aluminum gallium phosphide AlGaP2 in #156
functional: PET-OMat-S (machine-learned potential)
unit cell volume (4 atoms): 83.58 Å³
volume per atom: 20.89 Å³

Sr2Sn2Se3Te3 in #8
functional: MACE-MPA-0 (machine-learned potential)
remark: doubtful: it relaxed to a cell whose proportions differ from the given one's by over 8%
unit-cell volume: 669.0 Å³
number of formula units Z: 2